Calculations on InP (indium phosphide) with hybrid DFT (HSE06) yield a theoretical direct gap E_g,dir of 1.304 eV. When InP (F-43m) is measured, the band gap is 1.35 eV (300 K).

With r²SCAN+rVV10, we obtain for calcium manganese cadmium phosphide (CaMnCdP2) in P21/m, no. 11 an average electron effective mass of 0.76 m₀.

With DFT (PBEsol), we obtain for Pb3STe2 in P-3m1, no. 164 an average volume per atom of 30.6 Å3/atom.

Calculations on AsLi7O10Si2 in Pmn21, no. 31 with hybrid DFT (HSE06) yield a theoretical VBM–CBM gap of 6.79 eV.

Calculations on intermetallic Rb4Sn9 in I4mm, no. 107 with DFT (r2SCAN) yield an energy above the lowest-energy combination of other phases of -5 meV per atom.

With DFT (r2SCAN), we obtain for potassium lithium vanadium oxide (K2LiVO4) in I-4, no. 82 an E_f of -2.42 eV atom⁻¹.

With DFT (r2SCAN), we obtain for intermetallic Na2Sm3Hg2Tl2 in I4/mmm, no. 139 (remark: 4f moments left out; the magnetic order is undecided) a net magnetization of 0.12 Bohr magnetons per atom.

With PBEsol on HSE06 bands+SOC, we obtain for InAlO3 in R3m an electron mobility averaged over all directions at 300 K of 314.9 cm²/(V s), a basal-plane electron mobility at 300 K of 329.9 cm²/(V s), an electron mobility (∥ c, 300 K) of 284.8 cm²/(V s), an electron mobility μ_n (avg. in strained plane, T = 300 K) of 329.9 cm²/(V s) and an electron mobility perpendicular to the strained plane at 300 K of 284.8 cm²/(V s).

With DFT (r2SCAN), we obtain for La3Sb5O12 in I-43m (remark: without LO-TO splitting) a top zone-centre optical mode of 676 cm^-1.

With DFT (r2SCAN), we obtain for YCu in Pm-3m an average volume per atom of 20.8 Å3/atom.

With DFT (r2SCAN), we obtain for AcSeTe in P21/c, no. 14 an E_f of -1.89 eV atom⁻¹.

Calculations on MoO3·H2O in P21, no. 4 with r²SCAN+rVV10 yield a barrier height for layer gliding of 26.85 meV Å⁻² and a sliding energy barrier (higher value if there are two interlayer gaps) of 26.85 meV Å⁻².